First-principles data

r2SCAN meta-GGA predicts that Na2Mn13Ge3 in I4/mmm has a volume of 17 Å³ per atom.